Compound; Symmetry; Theory; Rms displacement along one axis (N, 0 K) [pm]; Rms displacement along one axis (N, 300 K) [pm]; Rms displacement along one axis (Al, 0 K) [pm]; Rms displacement along one axis (Al, 300 K) [pm]; Rms displacement along one axis (In, 0 K) [pm]; Rms displacement along one axis (In, 300 K) [pm]
orthorhombic AlInN2; Pna2_1; r2SCAN meta-GGA; 5.0; 6.5; 4.2; 5.9; 3.3; 6.4